{"formula": "NiMn2Te4", "sg": "No. 14", "xc": "HSE06 hybrid DFT", "computed band gap [eV]": 1.7}
{"formula": "BaHgBiH", "sg": "P4/nmm", "xc": "HSE06 hybrid DFT", "lowest optical phonon at the zone centre (negative if imaginary) [cm⁻¹]": 23.40}
{"formula": "NiGeAs4", "sg": "No. 14", "xc": "r2SCAN meta-GGA", "reflectance (450 nm) [%]": 59, "reflectance (550 nm) [%]": 58, "reflectance (633 nm) [%]": 57, "reflectance (650 nm) [%]": 56}
{"formula": "Mg2Au8Sb", "sg": "No. 12", "xc": "r2SCAN meta-GGA", "plasma frequency [eV]": 5.36, "rms Fermi velocity [×10⁵ m/s]": 8.23, "resistivity times mean free path [×10⁻¹⁶ Ω m²]": 15.0, "lowest plasma frequency [eV]": 5.13, "highest plasma frequency [eV]": 5.54, "resistivity times mean free path along best axis [×10⁻¹⁶ Ω m²]": 14.5}
{"formula": "Ni8Ga2Sb", "case": "(001)-oriented film, film thickness ~11 Å, plane indexed on the ordered lattice, Pt replacing the outermost Ni atoms", "xc": "DFT (PBEsol)", "work function [eV]": 5.0}
{"formula": "La2Pd2GeAs", "sg": "No. 187", "xc": "r2SCAN meta-GGA", "bulk modulus [GPa]": 95}
{"formula": "KTlBiF6", "sg": "No. 47", "xc": "r2SCAN meta-GGA", "net magnetic moment [μB per atom]": 0.0}
{"formula": "Y5PS5", "sg": "No. 12", "xc": "r2SCAN meta-GGA", "shear modulus [GPa]": 50.7, "Young's modulus [GPa]": 125, "Poisson ratio": 0.24, "density [g/cm³]": 4.11, "hydrostatic bulk modulus [GPa]": 79.1, "universal anisotropy index": 0.78}
{"formula": "FrCrTe2", "sg": "No. 160", "xc": "r²SCAN+rVV10", "formation energy [eV per atom]": -0.8}
{"formula": "Ni3VO4(AsO4)", "sg": "C2/m", "xc": "r²SCAN+U shifted to the HSE06 gap", "refractive index at long wavelengths": 2.09, "electronic permittivity": 4.39, "refractive index at 589 nm": 2.16, "birefringence at long wavelengths": 0.054, "birefringence at 589 nm": 0.059, "Abbe number": 23}
{"formula": "La6BiSb5", "sg": "C2/m", "xc": "r²SCAN+rVV10", "elastic constant (C46) [GPa]": 19.0}
{"formula": "Ni9InSb2", "sg": "No. 164", "xc": "DFT-LDA", "remark": "doubtful: it includes the strain energy of another functional's geometry", "energy of mixing from Ni3In and Ni3Sb in the Pm-3m structure [meV/atom]": -38.28}
{"formula": "hcp Sn", "sg": "P63/mmc", "case": "(0001) surface, 16.0 Å film", "xc": "r2SCAN meta-GGA", "density of states within about 0.2 eV of the Fermi level [states/eV per atom]": 0.551}
{"formula": "AgC6F5", "sg": "No. 63", "xc": "r²SCAN+rVV10", "formation energy [eV per atom]": -0.7}
{"formula": "Rb3HTe", "sg": "Pm-3m", "xc": "r²SCAN+rVV10", "mean electron effective mass [electron masses]": 0.44}
{"formula": "Sr2ScWO6", "sg": "No. 148", "case": "neutral oxygen vacancy (VO), O-rich regime", "xc": "r²SCAN+U", "change of net moment [μB]": 0.0}